First-principles data

When a vertical MgAl2Se4/In2Se3-tet heterostructure of monolayers is calculated with r2SCAN+rVV10 with HSE06 band edges, the CBO (MgAl2Se4 − In2Se3-tet) is 0.717 eV.
We ran r2SCAN+rVV10 with HSE06 band edges on CaI2 on ZrNBr and found that its CBO (CaI2 − ZrNBr) is 2.00 eV.